First-principles data

formula; symmetry; case; theory; remark; result; measured
Ge4 Ir5 Sr2; Fmmm, orthorhombic; 193Ir Mössbauer spectrum; r2SCAN; -; mean isomer shift δ with respect to metallic iridium -0.45 mm/s; -
nitrogen (N); C2/m, monoclinic; under 0.5 GPa; HSE06+BSE; -; "binding energy of the first direct exciton 6.046 eV; spectral position of the lowest-energy bright exciton 7.591 eV; BSE refractive index at 589 nm 1.427"; N2 (solid) at ambient pressure: refractive index 1.22 (at 488 nm, 60 K)
Ga1 La3 Sb1; P21/m, monoclinic; -; r2SCAN+rVV10; -; "Drude plasma energy ħΩ_p 1.91 eV; rms band velocity at the Fermi level 3.23 ×10⁵ m/s; ρ_0λ product 45.4 ×10⁻¹⁶ Ω m²; lowest Drude plasma frequency 1.32 eV; Drude plasma energy (maximum over directions) 2.53 eV; ρλ along the most favorable axis 26.0 ×10⁻¹⁶ Ω m²"; -
F1 Se1 Te1; P-1, triclinic; temperature: 300 K; r2SCAN+rVV10; -; "median phonon mean free path for heat conduction 10 nm; median v_g (heat carriers) 1.9 km/s; median lifetime of heat-carrying phonons 5.2 ps"; -
Br1 Cl3 H2 Sc2; P3m1, trigonal; -; r2SCAN+rVV10; -; E(VB) − E(VB−1) 0.34 eV; -
m-hafnium oxide; -; Ta substitutional on Hf complexed with a C substitutional on O; r2SCAN; "C_O–Ta_Hf(+7) may not be converged; the host may rearrange around C_O(+6); C_O(+6) may not be converged"; binding energy E_b ((C_O–Ta_Hf)⁷⁺ from C_O⁶⁺ + Ta_Hf⁺, energy cost of separating the pair) -1.98 eV; -
As1 Ca1 Mn2 N1; Cmcm, orthorhombic; -; r2SCAN; -; "principal EFG component V_zz at the Ca site 2.75 ×10²¹ V/m²; calcium electric field gradient (EFG) asymmetry parameter 0.42; size of the Ca NMR quadrupolar coupling C_Q 2.71 MHz; frequency of the uppermost Ca NQR line 0.571 MHz; principal EFG component V_zz at the Mn site -7.91 ×10²¹ V/m²; manganese electric field gradient (EFG) asymmetry parameter 0.46"; -
Au4 Bi2 In1 Sb1; I4/mmm, tetragonal; -; r2SCAN+rVV10; -; average volume per atom 24 Å³ per atom; -
Ba1 Mn2 O9 P2; C2, monoclinic; -; r2SCAN+U; -; "Ba-projected mean phonon frequency 91 cm-1; Mn-projected mean phonon frequency 263 cm-1; P-projected mean phonon frequency 630 cm-1; O-projected mean phonon frequency 497 cm-1"; -
Au1 In3 Sr2; Cm, monoclinic; neutral vacancy on the In sublattice (site 2 of 3), supercell of 24 atoms; r2SCAN; -; density of states N(E) averaged over approximately E_F ± 0.4 eV 0.502 states/eV per atom; -
NaBa2O; Cmme; -; r2SCAN+rVV10; -; compression modulus 11 GPa; -
Na2TlW2Mo2O12; Pmma; -; r2SCAN; -; compression modulus 219 GPa; -